Simulation summary

crystal  symmetry  system  method  remark  result
SrTeSe$_3$  Pnma, no. 62  -  r²SCAN+rVV10  -  bulk over shear modulus 1.95; longitudinal sound speed 3.90 km/s; transverse sound speed 2.15 km/s; mean sound speed 2.40 km/s; Debye temperature 238 K; minimum lattice thermal conductivity 0.51 W/(m K)
TaW$_2$Mo$_8$  C2/m, no. 12  -  HLE17  -  density of states within about 0.4 eV of the Fermi level 0.654 states/eV per atom
Ta$_6$VAl  Pm$\bar{3}$, no. 200  -  r²SCAN  -  absorption of a small sphere in water (400 to 700 nm) 13 μm²/μm³; absorption of a small sphere in water (700 to 1350 nm) 3.4 μm²/μm³
C15 LaRu2  Fd-3m  -  rVV10  -  energy of formation -0.11 eV/atom
Ag$_2$CuPO$_4$  P1, no. 1  -  HSE06  -  theoretical least direct gap 2.22 eV; theoretical band gap with spin-orbit coupling 1.60 eV
Cu$_3$VTe$_3$S  R3m, no. 160  -  r²SCAN shifted to the HSE06 gap  -  refractive index at 589 nm (across c) 4.12; refractive index at 589 nm (along c) 4.26
ordered MgPbS$_{1.5}$Se$_{0.5}$  R3m, no. 160  -  PET-OMat-S (machine-learned potential)  without LO-TO splitting  top optical phonon 318 cm-1
AgFeMo$_2$O$_8$  P2/c, no. 13  (010) surface  r²SCAN+U  -  surface ionization energy 7.80 eV
NbWS3Se  P3m1  -  HSE06+D3(BJ)  -  energy of formation -1.03 eV/atom
K$_2$CdSiO$_4$  I$\bar{4}$, no. 82  -  r²SCAN+D3(BJ)-ATM  -  lowest optical phonon at the zone centre (negative if imaginary) 61.67 cm⁻¹; mean electronic relative permittivity 2.828; long-wavelength refractive index (mean over directions) 1.682; birefringence (extraordinary less ordinary index) -0.034
FrCrS$_2$  R$\bar{3}$m, no. 166  -  HSE06  -  volume 23.8 Å³/atom
Na$_2$Th(PO$_4$)$_2$  C2/c, no. 15  neutral P vacancy (V$_{P}$), 8f (0.18, 0.31, 0.15), under phosphorus-rich growth conditions  r²SCAN  -  defect formation energy 11.85 eV
diamond (carbon)  -  C self-interstitial neighboring a substitutional Sn atom (C$_{i}$–Sn$_{C}$)  HSE06  Sn_C–C_i(+1) may not be converged  binding energy (positive if they attract) (Sn_C(0) + C_i(+1) → Sn_C–C_i(+1)) 2.13 eV
Cs6VP4  P63mc  -  r²SCAN+rVV10  -  energy of formation -0.54 eV/atom
BaAg$_5$  F$\bar{4}$3m, no. 216  -  r²SCAN  -  absorption of a small sphere in water (400 to 700 nm) 32 μm²/μm³; absorption of a small sphere in water (700 to 1350 nm) 6.0 μm²/μm³
Al2Ge2O7  P43212  -  vdW-DF-cx  doubtful: it includes the strain energy of another functional's geometry  energy of formation -2.22 eV/atom
CsScIn2I6  R3  -  r²SCAN+rVV10  -  quadrupole coupling size (Sc) 1.12 MHz; highest NQR line (Sc) 0.240 MHz
Zr$_3$GeN$_2$  P6$_3$/mmc, no. 194  -  anisotropic Eliashberg theory in r²SCAN  -  superconducting temperature by anisotropic Eliashberg theory in r2SCAN, with any correction for spin-orbit coupling 3.0 K
MgGa$_2$Te$_3$Se  P1, no. 1  -  GGA-PBEsol  -  mean electronic relative permittivity 8.754; long-wavelength refractive index (mean over directions) 2.959
α-Bi(SeO$_3$)Cl  -  -  r²SCAN  -  mean electron mass 1.20 m_e
CuNiF$_4$  P2$_1$/c, no. 14  (010) surface, terminated by 2 F, with CuNi beneath  r²SCAN+U  -  moment within spheres of topmost atoms (Cu) 0.76 μB; moment within spheres of topmost atoms (Ni) 1.73 μB
C$_7$H$_6$MnN$_4$O$_2$  P2$_1$/c, no. 14  -  r²SCAN+rVV10  -  mean spins with what they induce (Mn) 5 μB
CsNaYCl5  C2/c  -  r²SCAN+rVV10  -  energy above hull 69 meV/atom; cohesive energy 4.07 eV/atom; density 2.71 g/cm³
Ba3NiO4  R-3c  -  TASK  -  largest spin moment on one atom 1.432 μB